First-principles data

MS0 run on scheelite-type MoO4Sr, Ir_Sr defect, substitution level 1/4 (remark: doubtful: it includes the strain energy of another functional's geometry) finished: substitution energy = 10.11 eV
optB86b-vdW run on S3TeVW [P3m1, #156], As_S defect (site 5 of 6), substitution level 1/18 (remark: doubtful: it includes the strain energy of another functional's geometry) finished: substitution energy = 1.38 eV
HSE06 run on Al2CoNi2Pt [P4mm, #99], Cu_Co defect, substitution level 1/4 (remark: doubtful: it includes the strain energy of another functional's geometry) finished: substitution energy = -0.05 eV
HSE06 run on AgGa2In [P4/mmm, #123], Zn_Ag defect, substitution level 1/8 (remark: doubtful) finished: substitution energy = 0.08 eV
r²SCAN+rVV10 run on AlBNP [R3m, #160], Cd_Al defect, substitution level 1/13 finished: substitution energy = 3.15 eV
r2SCAN run on Ba2CuO4Zn [P4/mmm, #123], Li_Cu defect, substitution level 1/4 finished: substitution energy = -2.09 eV
rVV10 run on MoS3SeTa [P3m1, #156], Bi_Se defect (next to 3 Ta), substitution level 1/6 finished: substitution energy = 1.76 eV
r2SCAN run on Ca2Zn2In [P4/mbm], Ag substituting for In, 1 in 6 (remark: doubtful) finished: substitution energy = 0.78 eV
PBEsol run on GaPtSc [P31m, #157], Cd_Ga defect, substitution level 1/9 finished: substitution energy = 0.93 eV
SevenNet-l3i5 (machine-learned potential) run on Fe2SnTa [Fm-3m, #225], Sb_Sn defect, substitution level 1/8 (remark: not the ground state) finished: substitution energy = 0.46 eV
optB86b-vdW run on CuMg6Pd2 [P-3m1, #164], Au_Cu defect, substitution level 1/4 (remark: doubtful: it includes the strain energy of another functional's geometry) finished: substitution energy = -1.10 eV
r2SCAN run on Pb2SnS2Se [Pm], As substituting for S (site 4 of 4), 1 in 8 finished: substitution energy = 1.42 eV
TM run on monoclinic C5Nb6, Pb_Nb defect (site 2 of 2), substitution level 1/18 (remark: doubtful: it includes the strain energy of another functional's geometry) finished: substitution energy = 6.76 eV
HSE06 run on TiAu3Zn2 [P4/mmm], Cu substituting for Zn, 1 in 8 (remark: doubtful: it includes the strain energy of another functional's geometry) finished: substitution energy = 0.33 eV
PBEsol run on Cu2GeO4 [Fddd, #70], W_Ge defect, substitution level 1/4 finished: substitution energy = -1.64 eV
r2SCAN run on wurtz-stannite Cu2S4SiZn, Sb_Si defect, substitution level 1/4 finished: substitution energy = 2.66 eV